Simulation summary

DFT (r2SCAN) predicts that orthorhombic Mg2CdZn2Se5 (space group Imm2, orthorhombic) (remark: signs depend on the cell's orientation) has a SHG coefficient d31 of -14.0 pm/V, a SHG coefficient d32 of 12.5 pm/V and a SHG coefficient d33 of -0.11 pm/V.
SevenNet-l3i5 (machine-learned potential) gives scheelite-type zirconium orthosilicate a ΔH_f of -3.02 eV per atom. In the lab, ZrSiO4 (zircon, I41/amd) shows a formation enthalpy of -2033.4 kJ/mol, or -3.5125 eV/atom (298 K).
optB86b-vdW gives the (11-20) surface of BaMgAuAg (space group R3m) (9.5 Å film) (remark: doubtful: it includes the strain energy of another functional's geometry) a surface formation energy of 0.76 J/m².
DFT (r2SCAN) predicts that tetragonal Ca2Ir4Ga3Al (space group P-4m2, tetragonal) has an average QTAIM charge of Ca of 1.45 e, an average QTAIM charge of Ir of -1.56 e, an average QTAIM charge of Ga of 0.47 e and an average QTAIM charge of Al of 1.92 e.
DFT (r2SCAN) predicts that orthorhombic La2Mg4IrPd (space group Amm2, orthorhombic) has a density of states at the Fermi level of 0.58 per eV per atom.
r²SCAN+U gives the (110) surface of FeTiTaO6 (space group P42nm) a surface formation energy of 0.84 J/m².
HSE06+SOC predicts that triclinic In2SiS3 (space group P-1, triclinic) has a S (undoped, highest-σ direction, 900 K) of -264 μV K⁻¹, an intrinsic thermopower along the second most conductive direction at 900 K of 146 μV K⁻¹ and an intrinsic S at T = 900 K along the principal axis with the smallest σ of -334 μV K⁻¹.
r²SCAN+SOC predicts that LiTlPbCl6 (space group P-31c) has a valence-band spin splitting Δ_v of 0.00 meV, a linear spin-splitting coefficient for holes of 0.00 eV Å, a spin splitting Δ_CB of 0.00 meV and a conduction-band spin-splitting coefficient α of 0.00 eV Å.